Within r2SCAN+SOC, Ir3Si(101) surface (I4/mcm) (t_film = 4.4 Å) is found to have a work function of 5.12 eV. LaNiGa2(131) surface (Cmcm) (without spin polarization) was studied in r2SCAN, where its work function equals 3.55 eV. Ti3AlC(021) surface (Cmcm) (a half layer of Ti termination above Al) was studied in r2SCAN, where its work function equals 4.03 eV. Y3Au2Al(100) surface (P4/mmm) (a half layer of Au2Al termination above 3 Y) was studied in r2SCAN, where its work function equals 3.91 eV. Within r2SCAN, Pr3Si2(211) surface (P4/mbm) is found to have a work function of 3.07 eV. CoIn5(100) surface (I4/mcm) (t_film = 3.5 Å) was studied in HSE06 (remark: doubtful), where its work function equals 3.90 eV. LaSc4Au5(001) surface (P4/mmm) was studied in r2SCAN+rVV10, where its work function equals 2.54 eV. Within r2SCAN, the (131) surface of GdNiSi2 (Cmcm) is found to have a work function of 3.97 eV. Ta3MnRu4(001) surface (Pmmm) (MnRu termination above Ta) was studied in r2SCAN, where its work function equals 4.31 eV. Within r2SCAN, the (011) surface of CaLaIr2Ga (Imm2) (ending in half a plane of Ga over Ir and La) is found to have a work function of 3.54 eV. Within r2SCAN, LiMo3B8(112) surface (C2/m) is found to have a work function of 4.55 eV. SrAg2Al2(110) surface (P4/nmm) (t_film = 6.6 Å) was studied in r2SCAN+SOC, where its work function equals 3.52 eV. The (310) surface of ε-Ti2N (P42/mnm) was studied in r2SCAN, where its work function equals 4.07 eV. Within r2SCAN, TaPtAl(100) surface (F-43m) (Pt termination above TaAl) is found to have a work function of 4.73 eV. Within r2SCAN, TmFe2O4(01-15) surface (R-3m) (Fe termination above O, O and Tm) is found to have a work function of 3.79 eV. Within HSE03, PtAu5(010) surface (Cmmm) (t_film = 6.0 Å) is found to have a work function of 4.95 eV.